## orthorhombic Mg$_{3}$Cd$_{3}$Zn$_{2}$O$_{8}$ (space group Amm2, no. 38), neutral Mg-on-Cd antisite (site 2 of 2), 32-site supercell, all Δμ = 0 relative to the elemental phases
r2SCAN meta-GGA results
energy of formation: -3.17 eV

## HfRe3S4Te4 (space group R3m), neutral Te-on-Re antisite, 24-atom cell, from the pure elements
optB88-vdW results
remark: doubtful: it includes the strain energy of another functional's geometry
energy of formation: 3.54 eV

## cubic BaInO$_{3}$ (space group Pm-3m, no. 221), neutral Ba-on-In antisite, 35-site supercell, all Δμ = 0 relative to the elemental phases
r2SCAN+SOC results
remark: doubtful: it includes the strain energy of another functional's geometry
energy of formation: 1.43 eV

## triclinic WMo$_{9}$Ge$_{4}$Si$_{2}$ (space group P1, no. 1), neutral W-on-Mo antisite (site 2 of 8), 32-site supercell, all Δμ = 0 relative to the elemental phases
HSE06 hybrid DFT results
remark: doubtful: it includes the strain energy of another functional's geometry
energy of formation: 0.48 eV

## monoclinic InGa$_{3}$Al$_{4}$As$_{8}$ (space group C2, no. 5), neutral Al vacancy defect (site 1 of 3), 32-site supercell, all Δμ = 0 relative to the elemental phases
vdW-DF-C09 results
remark: doubtful: it includes the strain energy of another functional's geometry
energy of formation: 3.45 eV

## orthorhombic Ta$_{13}$Mo$_{3}$ (space group Amm2, no. 38), neutral Mo vacancy defect (next to 1 Mo and 7 Ta), Ta-rich environment, 32 atoms per supercell
DFT (PBEsol) results
energy of formation: 3.03 eV

## monoclinic technetium trichloride (space group C2/m, no. 12), neutral Cl-on-Tc antisite, Cl-rich environment, 32 atoms per supercell
rVV10 results
energy of formation: -1.32 eV

## tetragonal Cd$_{2}$SnGeP$_{4}$ (space group I-4, no. 82), neutral P vacancy defect, μ_P at the P-rich limit
r2SCAN meta-GGA results
energy of formation: 1.88 eV

## tetradymite-type Sb$_{2}$Te$_{2}$Se (space group R-3m, no. 166), neutral Te vacancy defect, μ_Te at the Te-rich limit
r2SCAN+rVV10 results
energy of formation: 1.66 eV

## orthorhombic TaNbRu$_{4}$Rh$_{2}$ (space group Pmm2, no. 25), neutral Nb vacancy defect, 32-site supercell, all Δμ = 0 relative to the elemental phases
MACE-MPA-0 (machine-learned potential) results
energy of formation: 4.05 eV

## cubic ScPd$_{2}$Ga (space group Fm-3m, no. 225), neutral Pd vacancy defect, μ_Pd at the Pd-rich limit
r2SCAN meta-GGA results
energy of formation: 1.06 eV

## hexagonal Mo$_{3}$Cr$_{2}$N$_{5}$ (space group P-6m2, no. 187), neutral C interstitial defect, 40-site supercell, all Δμ = 0 relative to the elemental phases
r2SCAN meta-GGA results
remark: doubtful
energy of formation: 3.89 eV